Ni2Si on CdS(000-1) | DFT-r2SCAN | interfacial energy σ 1.37 J/m2
LiTl₂MnCl₅ in Cmc2₁, No. 36 | r2SCAN+U+rVV10 | net spin moment 0.0 Bohr magnetons per atom
Ga₂AlNSb₂ in P3m1, No. 156 | DFT-PBEsol | formation energy per atom 0.2 eV per atom
NaH₂PO₄·2H₂O in P2₁2₁2₁, No. 19 | DFT-r2SCAN | bulk modulus divided by modulus of rigidity 1.97 | longitudinal wave speed c_L 4.82 km s⁻¹ | S-wave velocity V_S 2.65 km s⁻¹ | mean acoustic wave velocity 2.95 km s⁻¹ | θ_Debye 416 K | κ_L,min 1.3 W/m·K
α-FeC₂O₄·2H₂O | r2SCAN+U+rVV10 | single-crystal elastic constant C44 11.3 GPa | single-crystal elastic constant C55 10.9 GPa | single-crystal elastic constant C66 6.9 GPa | single-crystal elastic constant C15 1.1 GPa | single-crystal elastic constant C25 0.6 GPa | single-crystal elastic constant C35 5.0 GPa
half-Heusler zirconium nickel tin in F4̄3m, No. 216 | DFT-r2SCAN (remark: signs depend on the cell's orientation) | ionic contribution to the Pockels coefficient r41 -0.54 pm/V
ordered CdS₀.₂₅Se₀.₇₅ in Cm, No. 8 | DFT-PBEsol | lowest ω_opt(Γ) (< 0 if imaginary) 33.69 1/cm
Ba3(BH4)3(BO3) in Cmc21 | DFT-HSE06 | calculated smallest direct band-gap energy E_g,dir 5.41 eV | calculated E_g (with SOC) 5.41 eV